First-principles data

Compound; Symmetry; Functional; Cell volume [Å³]; Number of atoms in the cell; Volume per atom [Å³]
Cr2TiSe4; C2/m, no. 12; r2SCAN; 284.5; 14; 20.32